First-principles data

We ran DFT-r2SCAN on RbNi(CN)2Br (I4/mmm) and found that its mean Bader charge (Rb) is 0.89 e, its mean Bader charge (Ni) is 1.03 e, its mean Bader charge (C) is 0.85 e, its mean Bader charge (N) is -1.47 e and its mean Bader charge (Br) is -0.69 e.

We ran DFT-r2SCAN on Sr2Ag3InGa4 (P-4m2) and found that its plasma frequency is 5.22 eV, its rms Fermi velocity is 7.51 ×10⁵ m/s, its resistivity times mean free path is 13.9 ×10⁻¹⁶ Ω m², its lowest plasma frequency is 4.01 eV, its highest plasma frequency is 5.73 eV and its resistivity times mean free path along best axis is 11.3 ×10⁻¹⁶ Ω m².